formula & symmetry & functional & result \\
\hline
ordered LiIn$_{0.5}$Ga$_{0.5}$S$_{2}$ & I$\bar{4}$ & r2SCAN & electron mass (in the ab plane) 0.37 m_e; electron mass (along c) 0.39 m_e \\
BaLaCuTe$_{3}$ & Pnma & r²SCAN+rVV10 & electron mass (along b) 0.33 m_e; electron mass (along c) 0.81 m_e; electron mass (along a) 0.84 m_e \\